Within r²SCAN, CaAuBi [#186] is found to have a conventional cell volume (Z = 2) of 157.1 Å³. Cr$_{2}$Pt$_{9}$Ge [#123] was studied in r²SCAN, where its conventional cell volume (Z = 1) equals 179.3 Å³. Within HSE12s, AuZn [#187] is found to have a conventional cell volume (Z = 1) of 37.71 Å³. CoSiGe [#216] was studied in PET-OMat-S (machine-learned potential), where its conventional cell volume equals 167.6 Å³ and its number of atoms in the cell equals 12. Within PBE+D3(BJ), Hf6S6Te5Se [P31m] is found to have a conventional cell volume of 442.1 Å³ and a number of atoms in the cell of 18. LaY$_{2}$O$_{4}$I [#123] was studied in MACE-MPA-0 (machine-learned potential), where its conventional cell volume equals 155.3 Å³ and its number of atoms in the cell equals 8. NaAgPuI$_{6}$ [#149] was studied in r2SCAN+U, where its conventional cell volume (Z = 1) equals 359.9 Å³. B1 ScN was studied in SCAN, where its conventional cell volume (Z = 4) equals 90.76 Å³ and its volume per atom equals 11.34 Å³. Sr2AuSb [Fm-3m] was studied in r2SCAN+rVV10, where its conventional cell volume equals 479.8 Å³, its number of atoms in the cell equals 16 and its volume per atom equals 29.99 Å³. Within r²SCAN, ZrTa$_{2}$ [#227] is found to have a conventional cell volume (Z = 8) of 484.8 Å³. Within GGA-PBE, Al$_{6}$P$_{5}$N [#157] is found to have a conventional cell volume (Z = 1) of 224.1 Å³ and a volume per atom of 18.68 Å³. Within PET-OMat-S (machine-learned potential), ordered RbCuMnTe$_{1.5}$S$_{0.5}$ [#5] (remark: not the ground state) is found to have a conventional cell volume (20 atoms) of 563.5 Å³. Li2MgPb [P63/mmc] was studied in GGA-PBEsol, where its conventional cell volume (8 atoms) equals 177.1 Å³. CuAg$_{3}$Zn$_{2}$Si$_{2}$Te$_{8}$ [#5] was studied in SevenNet-l3i5 (machine-learned potential), where its conventional cell volume (Z = 2) equals 954.4 Å³. Within r²SCAN, ilmenite-type CaSnO$_{3}$ is found to have a conventional cell volume (hexagonal axes) of 401.1 Å³, a number of formula units Z of 6 and a volume per atom of 13.37 Å³. Nb was studied in GGA-PBEsol, where its conventional cell volume (2 atoms) equals 35.39 Å³. InBO$_{2}$ [#161] was studied in r²SCAN, where its conventional cell volume (hexagonal axes) equals 1166 Å³ and its number of atoms in the cell equals 72. ordered Mg$_{0.5}$Zn$_{0.5}$Se [#115] was studied in PBE+D3(BJ), where its conventional cell volume (4 atoms) equals 99.85 Å³. Within r²SCAN, AuCd [#62] is found to have a conventional cell volume of 149.7 Å³ and a number of atoms in the cell of 8. BiMgF$_{5}$ [#15] was studied in r²SCAN, where its conventional cell volume (Z = 4) equals 420.3 Å³. NdBiO$_{2}$Cl$_{2}$ [#99] was studied in r2SCAN+rVV10, where its conventional cell volume (Z = 1) equals 110.0 Å³. Within GGA-PBE, BaInIO6 [P312] is found to have a conventional cell volume (9 atoms) of 150.1 Å³. 1T-TiSe$_{2}$ [#164] was studied in PBE+D3(BJ), where its conventional cell volume equals 61.48 Å³ and its number of formula units Z equals 1. Within LDA, Re$_{3}$Tc [#194] is found to have a conventional cell volume (8 atoms) of 113.6 Å³. Within MACE-MPA-0 (machine-learned potential), CsRbSc$_{2}$O$_{4}$ [#187] is found to have a conventional cell volume of 127.0 Å³ and a number of formula units Z of 1. Within r2SCAN+rVV10, CuPS$_{3}$ [#136] is found to have a conventional cell volume (20 atoms) of 515.6 Å³ and a volume per atom of 25.78 Å³. Within r²SCAN, ScPd$_{2}$AgGa$_{2}$ [#164] is found to have a conventional cell volume (Z = 1) of 98.14 Å³. MgHg$_{2}$STe$_{2}$ [#156] was studied in r²SCAN, where its conventional cell volume equals 188.7 Å³ and its number of atoms in the cell equals 6. Fe3Sn [Fm-3m] was studied in GGA-PBEsol, where its conventional cell volume equals 207.5 Å³, its number of atoms in the cell equals 16 and its volume per atom equals 12.97 Å³. Within GGA-PBEsol, Ti2SiGe3 [Amm2] is found to have a conventional cell volume of 183.5 Å³ and a number of formula units Z of 2. Within r²SCAN, MgRh2CuB [P4/mmm, tetragonal] is found to have a conventional cell volume of 64.97 Å³ and a number of formula units Z of 1. Within LDA, Al3P2As [P63mc] is found to have a conventional cell volume of 250.9 Å³ and a number of atoms in the cell of 12.